Computed values

## C12H16Cl4N2O6Pt [P-1]
r2SCAN+rVV10 results
H–O nearest-neighbor distance: 0.97 Å
N–H nearest-neighbor distance: 1.03 Å
H–C nearest-neighbor distance: 1.08 Å
C–O nearest-neighbor distance: 1.22 Å
C–C nearest-neighbor distance: 1.38 Å
H–Cl nearest-neighbor distance: 2.25 Å

## Cu$_{2}$YCsSb$_{2}$ [P$\bar{3}$m1, #164]
r2SCAN+rVV10 results
Cu–Sb nearest-neighbor distance: 2.57 Å
Y–Cu nearest-neighbor distance: 3.06 Å
Cs–Sb nearest-neighbor distance: 3.87 Å